Calculated properties

tetragonal ordered Mg₀.₅Cd₀.₅F₂ in P4/mmm, #123 by LDA → unit cell volume (6 atoms) 67.00 Å³
monoclinic Mn₅Ga in C2/m, #12 by r2SCAN → unit cell volume 175.4 Å³, number of atoms in the cell 12
monoclinic Pb₅S₄Se in C2/m, #12 by r2SCAN → cell volume 544.1 Å³, number of formula units Z 2
cubic Sn₃As₄ in P4̄3m, #215 by PET-OMat-S (machine-learned potential) → cell volume V (7 atoms) 203.9 Å³, volume per atom 29.12 Å³
orthorhombic TaNb₃O₈ in Cmmm, #65 by PBEsol → cell volume V 279.9 Å³, number of formula units Z 2, volume per atom 11.66 Å³
Rb4Na2Pd3H6 in C2/m by r2SCAN → unit-cell volume (Z = 2) 628.8 Å³
orthorhombic ordered Cd₀.₅Hg₀.₅Se₀.₅Te₀.₅ in Pmm2, #25 by PBEsol+D3(BJ) → cell volume 122.4 Å³, number of atoms in the cell 4
Hg2UO4 in C2/m by r2SCAN+rVV10 → unit cell volume 212.9 Å³, number of formula units Z 2
monoclinic Cd₃Hg₃Se₂STe₃ in Cm, #8 by r2SCAN+D4 → cell volume 750.6 Å³, number of formula units Z 2
rhombohedral NiAl₆ in R3̄, #148 by r2SCAN → volume of the unit cell (hexagonal axes) 308.5 Å³, number of formula units Z 3
tetragonal ordered Hf₀.₇₅Ti₀.₂₅O₂ in I4̄2m, #121 by SevenNet-l3i5+D3(BJ) (machine-learned potential) → unit cell volume 260.3 Å³, number of atoms in the cell 24
rhombohedral CdHfN₂ in R3̄m, #166 by PBEsol → unit cell volume (hexagonal axes) 176.0 Å³, number of atoms in the cell 12
cubic ordered SrTa₀.₅Nb₀.₅O₃ in Fm3̄m, #225 by SevenNet-l3i5 (machine-learned potential) → cell volume (40 atoms) 544.1 Å³
Cs3Cu3Sb2 in P-3m1 by HSEsol → conventional cell volume 328.6 Å³, number of atoms in the cell 8, volume per atom 41.07 Å³
orthorhombic Tl₃Ca₂Cl₇ in Cmmm, #65 by r2SCAN+rVV10 → unit cell volume 699.8 Å³, number of formula units Z 2
trigonal ordered Zn₀.₅Hg₀.₅S₀.₂₅Se₀.₇₅ in P3m1, #156 by GAM → volume of the unit cell (8 atoms) 220.8 Å³
rhombohedral NaIO₃ (sodium iodate) in R3c, #161 by r2SCAN+rVV10 → unit-cell volume (hexagonal axes, Z = 6) 455.4 Å³, volume per atom 15.18 Å³
hexagonal Ti₃Mn₃Sn₂ in P6̄m2, #187 by MACE-MPA-0 (machine-learned potential) → volume of the unit cell 131.0 Å³, number of formula units Z 1, volume per atom 16.37 Å³
cubic ordered CaZr₀.₅Ti₀.₅O₃ in Fm3̄m, #225 by PBEsol → cell volume V (40 atoms) 500.9 Å³, volume per atom 12.52 Å³
Pt2Mo-type VNi2 in Immm by PBEsol → volume of the unit cell (6 atoms) 65.85 Å³
orthorhombic Ba₂CuO₃ in Immm, #71 by r2SCAN+rVV10 → conventional cell volume 201.7 Å³, number of atoms in the cell 12
trigonal Li₂TiBr₆ in P3̄1m, #162 by PET-OMAD-S+D3(BJ) (machine-learned potential) → volume of the conventional unit cell 205.9 Å³, number of atoms in the cell 9
monoclinic In₄Sb₂Se₉ in P2₁/m, #11 by HSE06+D3 → conventional cell volume (Z = 2) 768.0 Å³, volume per atom 25.60 Å³
orthorhombic Cr₃AlB₄ in Pmmm, #47 by PBE → unit cell volume (8 atoms) 69.82 Å³